- BiCoF5 (C2/c): r2SCAN+U electrons per atom (filled shells, Bi 6s) 1.9, band centre from the valence band top (filled shells, Bi 6s) -8.17 eV, electrons per atom (filled shells, Bi 6p) 0.9, band centre from the valence band top (filled shells, Bi 6p) -5.26 eV, electrons per atom (filled shells, Co 3d) 7.1, band centre from the valence band top (filled shells, Co 3d) -2.13 eV
- Al2Ga4La3 (C2/m, #12): DFT (r2SCAN) plasma frequency 3.35 eV, rms Fermi velocity 4.71 ×10⁵ m/s, resistivity times mean free path 21.5 ×10⁻¹⁶ Ω m², lowest plasma frequency 2.81 eV, highest plasma frequency 3.60 eV, resistivity times mean free path along best axis 18.9 ×10⁻¹⁶ Ω m²
- A-type Y2O3, O_i defect: DD-RSH-CAM transition level above valence band (+2/0) 0.81 eV, transition level below conduction band (+2/0) 6.20 eV, transition level above valence band (0/-2) 3.62 eV, transition level below conduction band (0/-2) 3.39 eV
- Ba5O4 (I4/m, #87): hybrid DFT (HSE06) calculated band gap 0.00 eV